Calculated properties

Crystal & Symmetry & Case & Functional & Remark & Result \\
\hline
Mg2ScY & P4/mmm & - & r²SCAN & - & volume 25.6 Å³/atom \\
(001) MnKAs surface & P4/nmm & K-terminated, with As beneath, from the bulk band edges & r²SCAN+rVV10 & The ionisation energy lies outside the usual range, so it may be wrong & surface electron affinity 0.31 eV \\
Ti3PoCl7 & P3m1 & - & r²SCAN+U+rVV10 & - & electron density of states mass 5.5 m_e; effective density of conduction states at 300 K 3.2e+20 per cm³; distance to the next conduction band of its spin 0.00 eV; distance to the conduction bottom of the other spin 0.54 eV; hole mass 3.0 m_e; hole density of states mass 2.7 m_e \\
Ag5LaCa4 & P4/mmm & - & r²SCAN & - & bulk modulus 42 GPa \\
Ni3P2Se8 & P-3m1 & at 300 K & r²SCAN+rVV10 & - & lattice thermal conductivity within one 100 nm grain (a) 1.4 W/(m K); lattice thermal conductivity within one 100 nm grain (b) 1.4 W/(m K); lattice thermal conductivity within one 100 nm grain (c) 0.97 W/(m K) \\
BaAs3 & P21/c & - & r²SCAN+rVV10 shifted to the HSE06 gap & - & refractive index at long wavelengths 3.26; electronic permittivity 10.6; refractive index at 589 nm 4.36; birefringence at long wavelengths 0.278; birefringence at 589 nm 0.453; onset of direct absorption at 1 per μm 1.81 eV \\
RbZn4As2P & P4/mmm & - & r²SCAN & without LO-TO splitting & top optical phonon 285 cm-1 \\
La4SbTeS2 & Imma & - & r²SCAN+rVV10 & - & volume 29.6 Å³/atom \\
GaZrF5 & P21/c & - & r²SCAN & - & highest polar longitudinal frequency 593 cm-1 \\
Cr2FeRbO8 & Pnma & - & r²SCAN+U & - & bulk modulus 34 GPa \\
PbCuTm & P63mc & - & r²SCAN & - & shear modulus 52.6 GPa; Young's modulus 129 GPa; Poisson ratio 0.23; density 11.3 g/cm³; hydrostatic bulk modulus 79.3 GPa; universal anisotropy index 0.15 \\
CoPr2C & Immm & - & r²SCAN & 4f moments left out & largest atomic moment 1.07 μB; magnetisation 0.00 T; size of the spin polarisation at Fermi level 0.00 %; lead of parallel spins over the best other order -48 meV per magnetic atom \\